DFT results

compound, space group, theory, remark, result
Mn3Fe2GeO8, R3m, r²SCAN+U, -, total spin moment 15.00 μB per formula unit
RhRu5V2, I4/mmm, r2SCAN, -, net moment m per formula unit 0.00 Bohr magnetons
Zn4Y8Ba5O21, I4/m, r²SCAN+rVV10, -, total spin moment per formula unit 0.00 μB
Al3Ba, R-3m, r2SCAN, -, magnetic moment 0.00 μB per formula unit
FeLa2RbTe5, I4/mcm, PBE, -, magnetic moment 0.00 μB per formula unit
PdNiPt2Fe2, P1, PBEsol, another spin order may be lower, total spin moment per formula unit 7.61 μB
AuCu4Tb, F-43m, PBE, 4f moments left out, total magnetic moment per formula unit 0.00 μB
RbCuZnF6, Imma, r2SCAN, -, total moment μ_tot 0.00 μB per formula unit
Eu3FeO6, Cmc21, r2SCAN, the magnetic order is undecided, net moment 13.0 μB/formula unit
Zn6NiMn, P4/mmm, PBEsol, other calculations of this phase find no net moment, net moment 2.83 μB/formula unit
WBa6H6O6, R-3, r²SCAN+rVV10, -, magnetic moment 0.00 μB per formula unit
α′-Ag3In, Pm-3m, r²SCAN+rVV10, -, net magnetic moment 0.00 μB per formula unit
InY3Te6, R3, r2SCAN, -, total spin moment per formula unit 0.00 μB
Fe4NaB2N2F10, P21, r²SCAN+U, -, total spin moment per formula unit 0.00 μB
Pd3BaP, P4/nmm, r2SCAN, -, magnetic moment per formula unit 0.00 μB
Cr4HgO7, C2/c, r2SCAN, another spin order may be lower, magnetic moment 12.0 μB/formula unit